r²SCAN+rVV10 predicts that Li4AgF5 (R-3m) has a total spin moment of 0.00 μB/formula unit. r²SCAN gives MnNiSi (F-43m, No. 216) a total spin moment of 3.16 μB/formula unit. r²SCAN+rVV10 predicts that TaI3Cl2 (P-1, No. 2) has a total spin moment of 0.00 μB/formula unit. rev-vdW-DF2 predicts that Ta7Nb11Te24 (Pm, No. 6) has a total spin moment of 0.00 μB/formula unit. HSE06 predicts that HfSe2S (P21/m) has a total spin moment of 0.00 μB/formula unit. r²SCAN+rVV10 gives half-Heusler TiNiSb (remark: in its own antiferromagnetic order) a total spin moment of 0.00 μB/formula unit. PBEsol+SOC gives RbMnSb (P4/nmm, No. 129) (remark: not the ground state) a total spin moment of 4.15 μB/formula unit. r²SCAN gives Co3ZnF8 (P2/m) (remark: another spin order may be lower) a total spin moment of 9.0 μB/formula unit. r²SCAN gives MoFe2AlN (P4/mmm, No. 123) (remark: another spin order may be lower) a total spin moment of 4.06 μB/formula unit. r²SCAN+rVV10 predicts that CeGaI (P-3m1, No. 164) has a total spin moment of 0.00 μB/formula unit. r²SCAN+rVV10 predicts that GaSb3O6 (P-3, No. 147) has a total spin moment of 0.00 μB/formula unit. r²SCAN+rVV10 gives tungsten diiodide dioxide (Pnma, No. 62) a total spin moment of 0.00 μB/formula unit. PBE predicts that YMnSb (Pnma, No. 62) (remark: another spin order may be lower) has a total spin moment of 2.98 μB/formula unit. PBE predicts that CaMgPb (Pnma) has a total spin moment of 0.00 μB/formula unit. BEEF-vdW gives L12 HfRh3 a total spin moment of 0.00 μB/formula unit. optB88-vdW gives Sb2Sr2MgFe2O8 (I4/mmm, No. 139) (remark: another spin order may be lower) a total spin moment of 5.50 μB/formula unit. PBE+U predicts that Sr6ZnV2O12 (C2/m, No. 12) has a total spin moment of 0.00 μB/formula unit. revPBE predicts that Co2PtNi (Cmmm) (remark: another spin order may be lower) has a total spin moment of 4.47 μB/formula unit. r²SCAN predicts that CoCu5 (Cmmm, No. 65) (remark: another spin order may be lower) has a total spin moment of 1.76 μB/formula unit. r²SCAN+U predicts that Co2Al3F15 (P2) has a total spin moment of 0.00 μB/formula unit. r²SCAN gives LaNiAl (P-62m, No. 189) a total spin moment of 0.00 μB/formula unit. HSE06 predicts that WAl4 (Cm, No. 8) has a total spin moment of 0.00 μB/formula unit. WC predicts that TiBiRu2O6 (R3, No. 146) has a total spin moment of 0.01 μB/formula unit. r²SCAN+rVV10 predicts that Ba2N2Cl (C2/c, No. 15) has a total spin moment of 0.19 μB/formula unit.